Calculated properties

When Ti₂LaCaO₆ (space group P2, monoclinic) is calculated with r2SCAN+U, the conventional cell volume is 238.2 Å³ and the number of atoms in the cell is 20.
When AlCo₂Ge₂ (space group P3̄m1, trigonal) is calculated with HSE06, the unit-cell volume is 65.04 Å³ and the number of atoms in the cell is 5.
We ran r2SCAN+D4 on cooperite (PtS) and found that its unit-cell volume is 73.96 Å³ and its number of formula units Z is 2.
When U₃Si₂C₂ (space group I4/mmm, tetragonal) is calculated with r2SCAN, the conventional cell volume is 236.6 Å³ and the number of formula units Z is 2.
When GaSe₂ (space group P1, triclinic) is calculated with HSE06, the cell volume V (6 atoms) is 162.4 Å³.
We ran r2SCAN on Y3InO6 (space group Ia-3) and found that its unit cell volume (80 atoms) is 1160 Å³ and its volume per atom is 14.50 Å³.
We ran r2SCAN+rVV10 on CsZnScSe3 (space group Cmcm) and found that its unit-cell volume is 661.4 Å³, its number of formula units Z is 4 and its volume per atom is 27.56 Å³.
We ran r2SCAN on SnGaNiMn₆ (space group P3m1, trigonal) and found that its volume of the unit cell is 132.5 Å³, its number of atoms in the cell is 9 and its volume per atom is 14.72 Å³.
When Pt2AuCu5 (space group I4/mmm) is calculated with PET-OMAD-S (machine-learned potential), the unit cell volume (Z = 2) is 209.1 Å³.
When calcite-type AlBO₃ is calculated with PBE, the unit cell volume (hexagonal axes) is 244.7 Å³, the number of formula units Z is 6 and the volume per atom is 8.157 Å³.
We ran SevenNet-l3i5 (machine-learned potential) on AlBa₂As (space group Amm2, orthorhombic) and found that its cell volume V (Z = 2) is 278.3 Å³.
We ran SevenNet-0 (machine-learned potential) on GaZn₂NO₂ (space group Cmc2₁, orthorhombic) and found that its unit cell volume (Z = 4) is 293.7 Å³.
When Ta (space group Fd-3m) is calculated with r2SCAN, the volume of the conventional unit cell is 447.1 Å³ and the number of atoms in the cell is 24.
We ran AM05 on MgHgS₂ (space group R3m, rhombohedral) and found that its unit cell volume (hexagonal axes) is 296.7 Å³ and its number of formula units Z is 3.
When HfTiS4 (space group Imma) is calculated with PET-OMAD-S (machine-learned potential), the cell volume is 486.9 Å³ and the number of atoms in the cell is 24.
When MnCo₂Fe₃ (space group P3̄m1, trigonal) is calculated with PET-OMat-S (machine-learned potential), the cell volume V (6 atoms) is 67.34 Å³.
When ZrY₃ (space group Pmm2, orthorhombic) is calculated with PET-OMAD-S (machine-learned potential), the volume of the unit cell (4 atoms) is 113.3 Å³.
We ran r2SCAN+rVV10 on Mn2VS4 (space group Cmmm) and found that its unit cell volume (Z = 2) is 247.0 Å³ and its volume per atom is 17.64 Å³.
When B3 AlP is calculated with vdW-DF2, the cell volume is 176.6 Å³ and the number of formula units Z is 4.
When Al₃InSb₄ (space group I4̄2m, tetragonal) is calculated with mBEEF, the unit cell volume is 490.4 Å³ and the number of formula units Z is 2.
When CoMg₃Ge₂O₈ (space group P2₁/c, monoclinic) is calculated with PBE+U, the volume of the conventional unit cell (Z = 2) is 316.4 Å³ and the volume per atom is 11.30 Å³.
When CaSrCl₄ (space group Cmmm, orthorhombic) is calculated with HSE06, the volume of the conventional unit cell (12 atoms) is 376.1 Å³.
We ran r2SCAN on SnPb₄Te₅ (space group R3̄m, rhombohedral) and found that its unit cell volume (hexagonal axes, 30 atoms) is 1031 Å³.
When MgAu9 (space group P-3m1) is calculated with r2SCAN, the volume of the conventional unit cell is 349.2 Å³ and the number of atoms in the cell is 20.
We ran LDA on LiBaAlSb2 (space group I-4m2) and found that its cell volume (10 atoms) is 262.8 Å³.
When AlCuMg (space group Imma, orthorhombic) is calculated with HISS, the volume of the conventional unit cell (Z = 4) is 190.5 Å³ and the volume per atom is 15.88 Å³.
We ran MS2 on Al₂PtMo (space group P4/mmm, tetragonal) and found that its conventional cell volume is 57.92 Å³ and its number of atoms in the cell is 4.
When Al₅P₄As (space group Imm2, orthorhombic) is calculated with GFN1-xTB (tight binding), the volume of the unit cell is 429.1 Å³ and the number of formula units Z is 2.
We ran PBE on MgZn3O4 (space group Pm-3m) and found that its volume of the conventional unit cell is 80.12 Å³ and its number of formula units Z is 1.
When Ca4Ru6O19 (space group I23) is calculated with r2SCAN, the volume of the unit cell (Z = 2) is 746.5 Å³.
When TaHfWC₃ (space group Imm2, orthorhombic) is calculated with HSE06, the unit cell volume is 133.3 Å³, the number of formula units Z is 2 and the volume per atom is 11.11 Å³.
We ran PW91 on matlockite-type BaFCl (space group P4/nmm) and found that its cell volume V (6 atoms) is 143.5 Å³ and its volume per atom is 23.92 Å³.